DFT results

Ti2CrN3 [Immm] / GGA-PBE / cell volume V (Z = 2): 112.0 Å³
Hf2SiB6 [P6/mmm] / HSE06 hybrid DFT / cell volume V: 87.23 Å³ / number of atoms in the cell: 9
Mg2Cd3TeS4 [I-4m2] / r2SCAN meta-GGA / cell volume V: 519.2 Å³ / number of formula units Z: 2 / volume per atom: 25.96 Å³
ScAlN2 [P-4m2] / WC / cell volume V (4 atoms): 49.49 Å³
BaCaSr2Zn2Bi4 [Cm] / PET-OMat-S+D3(BJ) (machine-learned potential) / cell volume V: 656.2 Å³ / number of formula units Z: 2 / volume per atom: 32.81 Å³
MgAu2S2 [Pna21] / r²SCAN+rVV10 / cell volume V: 451.2 Å³ / number of atoms in the cell: 20
Ca2Ni17 [R-3m] / r2SCAN meta-GGA / cell volume V (hexagonal axes, 57 atoms): 704.5 Å³ / volume per atom: 12.36 Å³
AgGaP2Se5S [P1] / DFT-LDA / cell volume V (10 atoms): 221.2 Å³ / volume per atom: 22.12 Å³
Sn3SiC4 [P-43m] / PET-OMAD-S (machine-learned potential) / cell volume V: 114.6 Å³ / number of atoms in the cell: 8 / volume per atom: 14.33 Å³
Al4PN3 [P-43m] / DFT-LDA / cell volume V: 98.24 Å³ / number of atoms in the cell: 8
Pb4SeTe3 [P3m1] / PET-OMAD-S (machine-learned potential) (remark: doubtful) / cell volume V: 318.8 Å³ / number of formula units Z: 1
Ta4OsFe2Ir [R-3m] / PET-OMat-S (machine-learned potential) / cell volume V (hexagonal axes): 374.8 Å³ / number of atoms in the cell: 24
Y3Pd2 [P4/mbm] / GGA-PBEsol / cell volume V: 231.8 Å³ / number of atoms in the cell: 10
TlHHfF6 [P1] / HSE12 / cell volume V (Z = 1): 177.8 Å³ / volume per atom: 19.75 Å³
Nb2Cr3N5 [P-6m2] / GGA-PBEsol / cell volume V: 90.37 Å³ / number of formula units Z: 1 / volume per atom: 9.037 Å³
AlIn2Ga3As2Sb4 [C222] / SevenNet-l3i5 (machine-learned potential) / cell volume V: 580.9 Å³ / number of formula units Z: 2 / volume per atom: 24.21 Å³
GaAl4P5 [Cmc21] / r²SCAN+rVV10 / cell volume V: 814.0 Å³ / number of formula units Z: 4
CsNi3In5 [P6/mmm] / r²SCAN+rVV10 / cell volume V: 229.0 Å³ / number of atoms in the cell: 9 / volume per atom: 25.44 Å³
Ag3Hg2In3Te2Se6 [P1] / HISS / cell volume V: 471.5 Å³ / number of formula units Z: 1
RuAsSe [P21/c] / GGA-PBEsol / cell volume V (Z = 4): 207.5 Å³ / volume per atom: 17.29 Å³
Bi2Sb2S3Te3 [C2/m] / PBE+D3(BJ) / cell volume V (20 atoms): 578.1 Å³
TiWO5 [I4mm] / GGA-PBE / cell volume V: 247.9 Å³ / number of formula units Z: 2
Rb2AgP [Cmcm] / MS-PBEl / cell volume V: 527.9 Å³ / number of atoms in the cell: 16
BaLu2MgO5 [Immm] / HSE06 hybrid DFT / cell volume V: 238.5 Å³ / number of formula units Z: 2
InS [P-1] / SevenNet-0+D3(BJ) (machine-learned potential) / cell volume V: 92.83 Å³ / number of formula units Z: 2
TaW3Si3Ge [Pmm2] / PET-MAD-S 1.6 (machine-learned potential) / cell volume V (8 atoms): 120.1 Å³ / volume per atom: 15.01 Å³
AsSb4P [Cm] / rev-vdW-DF2 / cell volume V (Z = 2): 338.8 Å³ / volume per atom: 28.24 Å³
RbK3Tl2I6 [C2] / SOGGA / cell volume V: 1028 Å³ / number of formula units Z: 2
KRb3Ag4Se4 [I4mm] / GGA-PBEsol / cell volume V: 639.1 Å³ / number of formula units Z: 2
Sr2Zn6In [P-3m1] / SevenNet-l3i5 (machine-learned potential) / cell volume V (Z = 1): 198.3 Å³ / volume per atom: 22.03 Å³
V4InC2Sb [P-6m2] / r²SCAN+SOC / cell volume V: 107.8 Å³ / number of formula units Z: 1
TiNi2Ga [P4/mmm] / PET-OMat-S (machine-learned potential) / cell volume V: 52.17 Å³ / number of atoms in the cell: 4